DFT results

Formula	Space group	System	Theory	Remark	Result
potassium hexafluorobromate (KBrF6)	R-3m, #166	electron transport	r²SCAN with spin–orbit coupling	The electrons are so heavy that they may hop rather than move in bands, which the calculation assumes	Seebeck coefficient at 900 K (doping 1e+18 per cm³) -838 μV/K; Seebeck coefficient at 900 K (doping 1e+19 per cm³) -640 μV/K; Seebeck coefficient at 900 K (doping 1e+20 per cm³) -442 μV/K; Seebeck coefficient at 900 K (doping 1e+21 per cm³) -241 μV/K
LaCuSe2	P21/c	holes	HSE06 with spin–orbit coupling	-	highest power factor over relaxation time (with a coefficient of at least 100 microvolt per K, 300 K) 3.0 ×10¹⁰ W/(m K² s); highest power factor over relaxation time (with a coefficient of at least 100 microvolt per K, 600 K) 12 ×10¹⁰ W/(m K² s)
La2NiPdCu	P21/m	-	r2SCAN	-	elastic constant (C44) 26.6 GPa; elastic constant (C55) 15.8 GPa; elastic constant (C66) 12.6 GPa; elastic constant (C15) 4.7 GPa; elastic constant (C25) -1.0 GPa; elastic constant (C35) 11.6 GPa
pyrochlore Mn2Sc2O7	-	-	r²SCAN+U	-	other spins edge below the valence band top 0.05 eV; other spins edge above the conduction band bottom 1.06 eV
Nb2Ru5GaSi2	P4/mbm	-	r2SCAN	-	absorption of a small sphere in water (400 to 700 nm) 9.2 μm²/μm³; absorption of a small sphere in water (700 to 1350 nm) 3.5 μm²/μm³
Fe2Co4AlSi	R-3m	-	r2SCAN	-	states at the Fermi level per eV per atom of its element (Fe 3d) 0.066; states at the Fermi level per eV per atom of its element (Co 3d) 0.12; states at the Fermi level per eV per atom of its element (Al 3p) 0.16; states at the Fermi level per eV per atom of its element (Si 3p) 0.20
V5Pd	Cmmm	-1.5% uniaxial strain along [001]	r2SCAN	-	longest distance from V to its first shell of neighbours 3.098 Å; mean transverse strain 0.486 %
NbZrSTe3	P3m1	-	HISS	-	calculated band gap 0.0 eV
Hg1 In4 Se1 Te2	P2/m, #10	-	PBEsol	without LO-TO splitting	top optical phonon 125 cm-1
EuMn(CO3)2	R-3	-	r²SCAN+U	-	mean electron mass 1.70 m_e
Be2 F8 Mg1 Sr1	C2/m, #12	-	r²SCAN shifted to the HSE06 gap	-	refractive index at 589 nm (along b) 1.37; refractive index at 589 nm (nearly perpendicular to the bc plane) 1.37; refractive index at 589 nm (at 5° from c) 1.38
Ce2 O2 S1	P-3m1, #164	(0001) in-plane biaxial strain of +3%	r2SCAN	-	net moment 0.4 μB/atom